Calculated properties

According to TM, cubic FeMn2Sn in F-43m has a volume of 13.8 Å³ per atom.
According to DFT-r2SCAN, tetragonal GaOs2W in P4/mmm has a density of states within about 0.2 eV of the Fermi level of 0.496 states/eV per atom, a mean Fermi velocity of 6.035 10⁵ m/s, a shear modulus (Hill average) of 124.0 GPa, a Young's modulus (Hill average) of 328.2 GPa, an elastic constant C11 of 432.1 GPa and an elastic constant C12 of 223.1 GPa.
According to r²SCAN+U, triclinic Cs4O17Pu3Si4 in P1 has an electrons per atom (filled shells, Si 3p) of 0.9, a band centre from the valence band top (filled shells, Si 3p) of -4.43 eV, an electrons per atom (filled shells, O 2p) of 4.9 and a band centre from the valence band top (filled shells, O 2p) of -2.68 eV.
According to DFT-r2SCAN, orthorhombic Fe3Sn in Pmmn has a states at the Fermi level of 0.49 per eV per atom.
At the DFT-PBEsol level, the point defect Pt(Rh) in cubic MgRhScZn in F-43m (1-in-8 replacement) shows a density of states within about 0.4 eV of the Fermi level of 0.598 states/eV per atom.
At the DFT-HSE06 level, the point defect O(Bi) in tetragonal Ba4Bi2O in I4mm (on the 2a site, fractional coordinates 0, 0, 0.53) shows a transition level above valence band (+1/0) of 1.06 eV and a transition level below conduction band (+1/0) of 0.01 eV.
At the DFT-r2SCAN level, monoclinic neodymium aluminum borate in C2/c (at a temperature of 300 K) shows a lattice thermal conductivity within one 100 nm grain (a) of 6.1 W/(m K), a lattice thermal conductivity within one 100 nm grain (b) of 7.0 W/(m K) and a lattice thermal conductivity within one 100 nm grain (c) of 4.1 W/(m K).
At the DFT-r2SCAN level, Ba2PtZn3Ge4 in P-4m2 shows an interband ε2 (0.5 eV) of 74, an interband ε2 (0.75 eV) of 54, an interband ε2 (1 eV) of 41, an interband ε2 (1.25 eV) of 16, an interband ε2 (1.5 eV) of 11 and an interband ε2 (2 eV) of 13.